Simulation summary

We ran r2SCAN meta-GGA on Cu1 Ga2 La1 [Cmmm, No. 65] and found that its energy above the convex hull is 40 meV/atom, its cohesive energy Ec is 3.95 eV per atom, its density of states at the Fermi energy is 0.65 per eV per atom, its bare linear specific-heat coefficient γb is 6.08 mJ/(mol K²) and its ρ_calc is 6.96 g/cm³.
We ran r2SCAN meta-GGA on Ag1 Au4 Pd4 [I4/mmm, No. 139] and found that its energy above the convex hull is 13 meV/atom, its cohesive energy Ec is 3.76 eV per atom, its density of states at the Fermi energy is 0.46 per eV per atom, its bare linear specific-heat coefficient γb is 9.72 mJ/(mol K²), its ρ_calc is 14.99 g/cm³ and its formation energy with SOC is -0.109 eV per atom.
We ran r2SCAN meta-GGA on Co2 Ge1 La2 [C2/c, No. 15] and found that its energy above the convex hull is 198 meV/atom, its cohesive energy Ec is 4.51 eV per atom, its density of states at the Fermi energy is 0.64 per eV per atom, its bare linear specific-heat coefficient γb is 7.55 mJ/(mol K²) and its ρ_calc is 7.58 g/cm³.
We ran r2SCAN meta-GGA on Ba1 In9 Ru2 [P6/mmm, No. 191] and found that its energy above the convex hull is 41 meV/atom, its cohesive energy Ec is 3.33 eV per atom, its density of states at the Fermi energy is 0.34 per eV per atom, its bare linear specific-heat coefficient γb is 9.6 mJ/(mol K²) and its ρ_calc is 7.72 g/cm³.
We ran r2SCAN meta-GGA on Al4 Ga1 Pd2 [R-3m, No. 166] and found that its energy above the convex hull is 114 meV/atom, its cohesive energy Ec is 4.10 eV per atom, its density of states at the Fermi energy is 0.34 per eV per atom, its bare linear specific-heat coefficient γb is 5.53 mJ/(mol K²) and its ρ_calc is 5.28 g/cm³.
When Ce1 Ge2 Ni2 Th1 [P-3m1, No. 164] is calculated with r2SCAN meta-GGA, the energy above the convex hull is 0.0 meV/atom, the cohesive energy Ec is 5.28 eV per atom, the density of states at the Fermi energy is 0.49 per eV per atom, the bare linear specific-heat coefficient γb is 6.84 mJ/(mol K²), the ρ_calc is 8.92 g/cm³ and the formation energy with SOC is -0.787 eV per atom.
We ran r2SCAN meta-GGA on Ca2 In2 Sr1 Zn2 [R-3m, No. 166] and found that its energy above the convex hull is 52 meV/atom, its cohesive energy Ec is 2.37 eV per atom, its density of states at the Fermi energy is 0.33 per eV per atom, its bare linear specific-heat coefficient γb is 5.46 mJ/(mol K²) and its ρ_calc is 4.42 g/cm³.
When γ′-tetrairon nitride (Fe4N) [Pm-3m, No. 221] is calculated with r2SCAN meta-GGA, the energy above the convex hull is 20 meV/atom, the cohesive energy Ec is 4.75 eV per atom, the density of states at the Fermi energy is 0.48 per eV per atom, the bare linear specific-heat coefficient γb is 5.70 mJ/(mol K²) and the ρ_calc is 7.24 g/cm³. Experiment gives Fe4N (Pm-3m) a density of 7212 kg/m³ (E2_1 cubic).
When Ir1 Mn1 Si2 Y1 [I-4m2, No. 119] is calculated with r2SCAN meta-GGA, the energy above the convex hull is 0.0 meV/atom, the cohesive energy Ec is 5.72 eV per atom, the density of states at the Fermi energy is 0.30 per eV per atom, the bare linear specific-heat coefficient γb is 3.60 mJ/(mol K²), the ρ_calc is 7.98 g/cm³ and the formation energy with SOC is -0.951 eV per atom.
We ran r2SCAN meta-GGA on In1 Nd2 Ni2 [P4/mbm, No. 127] and found that its energy above the convex hull is 25 meV/atom, its density of states at the Fermi energy is 0.64 per eV per atom, its bare linear specific-heat coefficient γb is 7.50 mJ/(mol K²) and its ρ_calc is 8.04 g/cm³.
When LiSr2RhO6 [Fm-3m] is calculated with r2SCAN meta-GGA, the energy above the convex hull is 53 meV/atom, the cohesive energy Ec is 4.62 eV per atom, the density of states at the Fermi energy is 0.29 per eV per atom, the bare linear specific-heat coefficient γb is 6.8 mJ/(mol K²) and the ρ_calc is 5.26 g/cm³.
We ran r2SCAN meta-GGA on Cu3 Sr2 [Cmcm, No. 63] and found that its energy above the convex hull is 41 meV/atom, its cohesive energy Ec is 3.08 eV per atom, its density of states at the Fermi energy is 0.47 per eV per atom, its bare linear specific-heat coefficient γb is 5.55 mJ/(mol K²) and its ρ_calc is 4.92 g/cm³.
We ran r2SCAN meta-GGA on Ca2Cu3Ga6 [P-62m] and found that its energy above the convex hull is 36 meV/atom, its cohesive energy Ec is 3.34 eV per atom, its density of states at the Fermi energy is 0.31 per eV per atom, its bare linear specific-heat coefficient γb is 8.1 mJ/(mol K²) and its ρ_calc is 5.75 g/cm³.
We ran r2SCAN meta-GGA on Ca1 La1 Pd4 [F-43m, No. 216] and found that its energy above the convex hull is 6 meV/atom, its cohesive energy Ec is 4.52 eV per atom, its density of states at the Fermi energy is 0.66 per eV per atom, its bare linear specific-heat coefficient γb is 9.30 mJ/(mol K²) and its ρ_calc is 8.61 g/cm³.
We ran r2SCAN+rVV10 on Ac1 Cl4 Eu1 [C2/c, No. 15] and found that its energy above the convex hull is 112 meV/atom, its cohesive energy Ec is 4.54 eV per atom, its density of states at the Fermi energy is 0.14 per eV per atom, its bare linear specific-heat coefficient γb is 1.92 mJ/(mol K²), its ρ_calc is 5.08 g/cm³ and its formation energy with SOC is -2.615 eV per atom.
We ran r2SCAN meta-GGA on Ti3NbSn2C2 [P3m1] and found that its energy above the convex hull is 0.0 meV/atom, its cohesive energy Ec is 6.00 eV per atom, its density of states at the Fermi energy is 0.49 per eV per atom, its bare linear specific-heat coefficient γb is 9.28 mJ/(mol K²), its ρ_calc is 6.86 g/cm³ and its formation energy with SOC is -0.724 eV per atom.
We ran r2SCAN meta-GGA on Ba2 Li2 O6 Ru1 [C2/m, No. 12] and found that its energy above the convex hull is 39 meV/atom, its cohesive energy Ec is 4.89 eV per atom, its density of states at the Fermi energy is 0.37 per eV per atom, its bare linear specific-heat coefficient γb is 9.7 mJ/(mol K²) and its ρ_calc is 5.76 g/cm³.
We ran r2SCAN meta-GGA on Ca6 N2 Sn3 Sr1 [Cmmm, No. 65] and found that its energy above the convex hull is 13 meV/atom, its cohesive energy Ec is 3.72 eV per atom, its density of states at the Fermi energy is 0.12 per eV per atom, its bare linear specific-heat coefficient γb is 3.5 mJ/(mol K²), its ρ_calc is 3.98 g/cm³ and its formation energy with SOC is -0.920 eV per atom.
When Fe1 Ga3 Sc3 [C2/m, No. 12] is calculated with r2SCAN meta-GGA, the energy above the convex hull is 54 meV/atom, the cohesive energy Ec is 4.14 eV per atom, the density of states at the Fermi energy is 0.43 per eV per atom, the bare linear specific-heat coefficient γb is 7.14 mJ/(mol K²) and the ρ_calc is 5.10 g/cm³.
We ran r2SCAN meta-GGA on Ag1 Ca3 Zn8 [R3m, No. 160] and found that its energy above the convex hull is 59 meV/atom, its cohesive energy Ec is 1.97 eV per atom, its density of states at the Fermi energy is 0.37 per eV per atom, its bare linear specific-heat coefficient γb is 10.6 mJ/(mol K²) and its ρ_calc is 5.67 g/cm³.
We ran r2SCAN meta-GGA on Ga9 Pt2 Y3 [Immm, No. 71] and found that its energy above the convex hull is 11 meV/atom, its cohesive energy Ec is 4.28 eV per atom, its density of states at the Fermi energy is 0.28 per eV per atom, its bare linear specific-heat coefficient γb is 9.1 mJ/(mol K²), its ρ_calc is 8.33 g/cm³ and its formation energy with SOC is -0.757 eV per atom.
When Sc3Al [P63/mmc] is calculated with r2SCAN meta-GGA, the energy above the convex hull is 0.0 meV/atom, the cohesive energy Ec is 4.21 eV per atom, the density of states at the Fermi energy is 0.84 per eV per atom, the bare linear specific-heat coefficient γb is 7.92 mJ/(mol K²) and the ρ_calc is 3.08 g/cm³.
When Gd1 Ir1 Si1 [Pnma, No. 62] is calculated with r2SCAN meta-GGA, the energy above the convex hull is 10 meV/atom, the cohesive energy Ec is 6.33 eV per atom, the density of states at the Fermi energy is 0.33 per eV per atom, the bare linear specific-heat coefficient γb is 2.34 mJ/(mol K²), the ρ_calc is 11.51 g/cm³ and the formation energy with SOC is -1.055 eV per atom.
When FeIr5 [P-62m] is calculated with r2SCAN meta-GGA, the energy above the convex hull is 69 meV/atom, the cohesive energy Ec is 6.73 eV per atom, the density of states at the Fermi energy is 1.03 per eV per atom, the bare linear specific-heat coefficient γb is 14.52 mJ/(mol K²), the ρ_calc is 20.17 g/cm³ and the formation energy with SOC is -0.020 eV per atom.
When Nb4 Ta1 Zr1 [C2/m, No. 12] is calculated with r2SCAN meta-GGA, the energy above the convex hull is 54 meV/atom, the cohesive energy Ec is 6.51 eV per atom, the density of states at the Fermi energy is 1.57 per eV per atom, the bare linear specific-heat coefficient γb is 22.26 mJ/(mol K²), the ρ_calc is 9.50 g/cm³ and the formation energy with SOC is 0.050 eV per atom.
When Co1 Fe1 S3 [Cmc2_1, No. 36] is calculated with r2SCAN meta-GGA, the energy above the convex hull is 118 meV/atom, the cohesive energy Ec is 4.07 eV per atom, the density of states at the Fermi energy is 0.25 per eV per atom, the bare linear specific-heat coefficient γb is 2.95 mJ/(mol K²) and the ρ_calc is 5.23 g/cm³.
When Fe4 Ni7 Pd1 [P-1, No. 2] is calculated with r2SCAN meta-GGA, the energy above the convex hull is 80 meV/atom, the cohesive energy Ec is 4.66 eV per atom, the density of states at the Fermi energy is 0.72 per eV per atom, the bare linear specific-heat coefficient γb is 20.5 mJ/(mol K²) and the ρ_calc is 8.97 g/cm³.
We ran r2SCAN+rVV10 on La6As2TeSe3 [C2/m] and found that its energy above the convex hull is 17 meV/atom, its cohesive energy Ec is 5.59 eV per atom, its density of states at the Fermi energy is 0.42 per eV per atom, its bare linear specific-heat coefficient γb is 12.0 mJ/(mol K²), its ρ_calc is 6.33 g/cm³ and its formation energy with SOC is -2.084 eV per atom.
When La2 Ni12 Si7 [P-6, No. 174] is calculated with r2SCAN meta-GGA, the energy above the convex hull is 77 meV/atom, the cohesive energy Ec is 5.19 eV per atom, the density of states at the Fermi energy is 0.42 per eV per atom, the bare linear specific-heat coefficient γb is 20.6 mJ/(mol K²) and the ρ_calc is 7.08 g/cm³.
When HfPd9Zn2 [P4/mmm] is calculated with r2SCAN meta-GGA, the energy above the convex hull is 44 meV/atom, the cohesive energy Ec is 4.37 eV per atom, the density of states at the Fermi energy is 0.83 per eV per atom, the bare linear specific-heat coefficient γb is 23.6 mJ/(mol K²), the ρ_calc is 11.7 g/cm³ and the formation energy with SOC is -0.515 eV per atom.
We ran r2SCAN meta-GGA on Ge2 Mn1 Ni9 [P4/mmm, No. 123] and found that its energy above the convex hull is 14 meV/atom, its cohesive energy Ec is 4.62 eV per atom, its density of states at the Fermi energy is 0.63 per eV per atom, its bare linear specific-heat coefficient γb is 17.9 mJ/(mol K²) and its ρ_calc is 9.08 g/cm³.
When Au1 Pa1 Te4 Tl1 [P2_1/m, No. 11] is calculated with r2SCAN+rVV10, the energy above the convex hull is 32 meV/atom, the cohesive energy Ec is 3.85 eV per atom, the density of states at the Fermi energy is 0.23 per eV per atom, the bare linear specific-heat coefficient γb is 3.78 mJ/(mol K²), the ρ_calc is 8.86 g/cm³ and the formation energy with SOC is -0.552 eV per atom.